## triclinic CsSnS<sub>3</sub> (P-1, #2), 119Sn Mössbauer effect
r2SCAN+rVV10 results
Sn IS vs. CaSnO<sub>3</sub> or SnO<sub>2</sub>: 1.22 mm/s
electric quadrupole splitting at the tin nucleus: 0.52 mm/s
EFG V<sub>zz</sub> (Sn): -6.22 ×10²¹ V/m²
tin electric field gradient (EFG) asymmetry parameter: 0.12

## cubic CsSnBr<sub>3</sub>, 119Sn Mössbauer effect
r2SCAN+rVV10 results
Sn IS vs. CaSnO<sub>3</sub> or SnO<sub>2</sub>: 4.00 mm/s
electric quadrupole splitting at the tin nucleus: 0.00 mm/s

## trigonal HgNpSnCl<sub>6</sub> (P312, #149), 119Sn Mössbauer effect
r2SCAN+rVV10 results
Sn IS vs. CaSnO<sub>3</sub> or SnO<sub>2</sub>: 4.30 mm/s
electric quadrupole splitting at the tin nucleus: -0.10 mm/s
EFG V<sub>zz</sub> (Sn): 1.25 ×10²¹ V/m²
tin electric field gradient (EFG) asymmetry parameter: 0.00